[r²SCAN+rVV10] gallium(III) sulfide in C2/m, monoclinic: elastic constant (C46) = -1.3 GPa